Computed values

crystal & space group & theory & remark & result \\
\hline
BaYAuTe3 (barium yttrium gold telluride) & No. 11 & r²SCAN+rVV10 shifted to the HSE06 gap & - & computed absorption onset relative to the band gap 0.59 eV; E_onset (direct absorption, α = 10/μm) 2.57 eV; α_dir(589 nm) 3.9 per μm; ideal PCE at 0.5 μm absorber thickness (direct transitions only) 17.7 % \\
Na4Au2SbP & No. 38 & r²SCAN shifted to the HSE06 gap & - & computed absorption onset relative to the band gap 0.32 eV; E_onset (direct absorption, α = 10/μm) 1.26 eV; ideal PCE at 0.5 μm absorber thickness (direct transitions only) 20.7 % \\
C16H12ClFN2 & No. 2 & r²SCAN+rVV10 shifted to the HSE06 gap & - & computed absorption onset relative to the band gap 0.08 eV; E_onset (direct absorption, α = 10/μm) 4.01 eV; α_dir(589 nm) 0.00 per μm; ideal PCE at 0.5 μm absorber thickness (direct transitions only) 4.6 % \\
PdCrGeO6 & No. 102 & r²SCAN shifted to the HSE06 gap & - & computed absorption onset relative to the band gap 0.04 eV; E_onset (direct absorption, α = 10/μm) 2.27 eV; α_dir(589 nm) 0.00 per μm; ideal PCE at 0.5 μm absorber thickness (direct transitions only) 15.0 % \\
K2VS3 & P-1 & r²SCAN+rVV10 shifted to the HSE06 gap & - & computed absorption onset relative to the band gap 0.12 eV; E_onset (direct absorption, α = 10/μm) 2.77 eV; α_dir(589 nm) 0.00 per μm; ideal PCE at 0.5 μm absorber thickness (direct transitions only) 15.0 % \\
ZnInAlTe3Se & No. 1 & r²SCAN+rVV10 shifted to the HSE06 gap & - & computed absorption onset relative to the band gap 0.12 eV; E_onset (direct absorption, α = 10/μm) 2.62 eV; α_dir(589 nm) 0.30 per μm; ideal PCE at 0.5 μm absorber thickness (direct transitions only) 18.0 % \\
holmium(III) sulfide & No. 62 & r²SCAN shifted to the HSE06 gap & 4f levels left out & computed absorption onset relative to the band gap 0.71 eV; E_onset (direct absorption, α = 10/μm) 2.84 eV; α_dir(589 nm) 1.2 per μm; ideal PCE at 0.5 μm absorber thickness (direct transitions only) 13.9 % \\
LaCoTcO6 (lanthanum cobalt technetium oxide) & No. 149 & r²SCAN+U shifted to the HSE06 gap & - & computed absorption onset relative to the band gap 0.09 eV; E_onset (direct absorption, α = 10/μm) 2.94 eV; α_dir(589 nm) 2.9 per μm; ideal PCE at 0.5 μm absorber thickness (direct transitions only) 20.7 % \\
Ba2SrCrN4 (barium strontium chromium nitride) & No. 59 & r²SCAN shifted to the HSE06 gap & - & computed absorption onset relative to the band gap 0.55 eV; E_onset (direct absorption, α = 10/μm) 2.86 eV; α_dir(589 nm) 0.14 per μm; ideal PCE at 0.5 μm absorber thickness (direct transitions only) 12.9 % \\
La2NpO6 (lanthanum neptunium oxide) & No. 12 & r²SCAN shifted to the HSE06 gap & - & computed absorption onset relative to the band gap 0.30 eV; α_dir(589 nm) 0.00 per μm; ideal PCE at 0.5 μm absorber thickness (direct transitions only) 11.7 % \\
SrBiSe2F & No. 129 & r²SCAN shifted to the HSE06 gap + spin-orbit coupling & - & computed absorption onset relative to the band gap 0.00 eV; α_dir(589 nm) 64 per μm; ideal PCE at 0.5 μm absorber thickness (direct transitions only) 15.2 % \\
Pu2O5 (plutonium oxide) & No. 15 & r²SCAN shifted to the HSE06 gap & - & computed absorption onset relative to the band gap 0.61 eV; E_onset (direct absorption, α = 10/μm) 3.15 eV; α_dir(589 nm) 0.00 per μm; ideal PCE at 0.5 μm absorber thickness (direct transitions only) 5.6 % \\
Cu2HfSeS2 & No. 12 & r²SCAN shifted to the HSE06 gap & - & computed absorption onset relative to the band gap 0.44 eV; E_onset (direct absorption, α = 10/μm) 2.45 eV; α_dir(589 nm) 3.6 per μm; ideal PCE at 0.5 μm absorber thickness (direct transitions only) 20.4 % \\
AgWO4 (silver tungsten oxide) & No. 13 & r²SCAN shifted to the HSE06 gap & - & computed absorption onset relative to the band gap 0.18 eV; E_onset (direct absorption, α = 10/μm) 1.52 eV; α_dir(589 nm) 42 per μm; ideal PCE at 0.5 μm absorber thickness (direct transitions only) 27.0 % \\
MgZrPt2Sb2 (magnesium zirconium platinum antimonide) & No. 122 & r²SCAN shifted to the HSE06 gap & - & computed absorption onset relative to the band gap 0.16 eV; E_onset (direct absorption, α = 10/μm) 1.34 eV; α_dir(589 nm) 26 per μm; ideal PCE at 0.5 μm absorber thickness (direct transitions only) 16.4 % \\
CuMnO3 (copper manganese oxide) & No. 2 & r²SCAN+U shifted to the HSE06 gap & - & computed absorption onset relative to the band gap 0.15 eV; E_onset (direct absorption, α = 10/μm) 2.79 eV; α_dir(589 nm) 0.00 per μm; ideal PCE at 0.5 μm absorber thickness (direct transitions only) 12.2 % \\
C28H24CoN4O10 & No. 2 & r²SCAN+rVV10 shifted to the HSE06 gap & - & computed absorption onset relative to the band gap 0.08 eV; E_onset (direct absorption, α = 10/μm) 3.38 eV; α_dir(589 nm) 0.00 per μm; ideal PCE at 0.5 μm absorber thickness (direct transitions only) 4.6 % \\
LaNdN2 (lanthanum neodymium nitride) & No. 166 & r²SCAN shifted to the HSE06 gap & 4f levels left out & computed absorption onset relative to the band gap 0.00 eV; E_onset (direct absorption, α = 10/μm) 0.87 eV; α_dir(589 nm) 21 per μm; ideal PCE at 0.5 μm absorber thickness (direct transitions only) 25.4 % \\
CuBSeS & No. 24 & r²SCAN shifted to the HSE06 gap & - & computed absorption onset relative to the band gap 0.53 eV; E_onset (direct absorption, α = 10/μm) 3.62 eV; α_dir(589 nm) 0.00 per μm; ideal PCE at 0.5 μm absorber thickness (direct transitions only) 3.3 % \\
Tl2MgHfO6 (thallium magnesium hafnium oxide) & No. 146 & r²SCAN shifted to the HSE06 gap & - & computed absorption onset relative to the band gap 0.34 eV; E_onset (direct absorption, α = 10/μm) 3.20 eV; α_dir(589 nm) 0.00 per μm; ideal PCE at 0.5 μm absorber thickness (direct transitions only) 10.5 % \\
Rb2CrTiS4 (rubidium chromium titanium sulfide) & No. 70 & r²SCAN+rVV10 shifted to the HSE06 gap & - & computed absorption onset relative to the band gap 0.15 eV; E_onset (direct absorption, α = 10/μm) 3.30 eV; α_dir(589 nm) 7.1 per μm; ideal PCE at 0.5 μm absorber thickness (direct transitions only) 24.3 % \\
Na2Ag2ThS4 (sodium silver thorium sulfide) & No. 12 & r²SCAN shifted to the HSE06 gap & - & computed absorption onset relative to the band gap 0.29 eV; E_onset (direct absorption, α = 10/μm) 3.70 eV; α_dir(589 nm) 0.00 per μm; ideal PCE at 0.5 μm absorber thickness (direct transitions only) 7.6 % \\
C13H10F3NO2 & No. 2 & r²SCAN+rVV10 shifted to the HSE06 gap & - & computed absorption onset relative to the band gap 0.16 eV; E_onset (direct absorption, α = 10/μm) 2.52 eV; α_dir(589 nm) 0.00 per μm; ideal PCE at 0.5 μm absorber thickness (direct transitions only) 10.7 % \\
α-zirconium nitride iodide & No. 59 & r²SCAN+rVV10 shifted to the HSE06 gap & - & computed absorption onset relative to the band gap 0.22 eV; E_onset (direct absorption, α = 10/μm) 3.78 eV; α_dir(589 nm) 0.00 per μm; ideal PCE at 0.5 μm absorber thickness (direct transitions only) 13.9 % \\